Simulation summary

N12 gives Sc2SbAsSe6 [Pm, no. 6] (remark: doubtful: it includes the strain energy of another functional's geometry) a mixing energy relative to ScAsSe3 and ScSbSe3 in the P21/m structure of 4.703 meV/atom.